{"compound": "NbV5Sn2", "space_group": "P-4m2", "method": "r2SCAN", "average Bader charge of Nb [e]": 0.18, "average Bader charge of V [e]": 0.44, "average Bader charge of Sn [e]": -1.18}
{"compound": "La4Ni6Al23", "space_group": "C2/m", "method": "r2SCAN", "E_form [eV/atom]": -0.51}
{"compound": "LaHf2Rh2", "space_group": "I4/mmm", "method": "r2SCAN", "number of 4d electrons per rhodium atom in filled states": 8.3, "rhodium 4d band centre (filled states only, Fermi level at zero) [eV]": -3.00}
{"compound": "trigonal SnS2 (0001)/monoclinic As2S3 (010)", "method": "r²SCAN+rVV10 with HSE06 band edges", "VBM of SnS2 relative to As2S3 [eV]": -1.08, "CBM of SnS2 relative to As2S3 [eV]": -1.50}